| compound | symmetry | case | functional | remark | net moment [μB per atom] |
|---|---|---|---|---|---|
| KLiTcF6 | P-31c | - | r2SCAN meta-GGA | - | 0.33 |
| CeFe₂Al₁₀ | Cmcm | - | r2SCAN meta-GGA | - | 0.00 |
| CdI2-type VTe₂ | - | spins ferromagnetic | LDA (VWN) | - | 0.04 |
| NbMo₂Se₄Te₂ | P6̄m2 | +1.6% uniaxial strain along [11-20], other dimensions held | TM | - | 0.06 |
| Dy₂MgTiO₆ | P2₁/c | - | r2SCAN0 | 4f moments left out | 0.00 |
| Li4CrTaO6 | C2 | - | r2SCAN+U | - | 0.00 |
| Li₃NpSe₄ | Fmmm | - | PBEsol+U | - | 0.25 |
| CsTiSnCl₆ | C2 | - | r2SCAN+U+rVV10 | - | 0.11 |
| TlBrF | P4/mbm | - | HSE06+D3 | - | 0.00 |
| ScMg2Ag | Fm-3m | - | r2SCAN meta-GGA | - | 0.00 |
| Ni₁₆Sn₁₅GeO₄₈ | R3 | - | r2SCAN+U | - | 0.00 |
| Cu4Au3Al2 | P-1 | - | r2SCAN meta-GGA | - | 0.00 |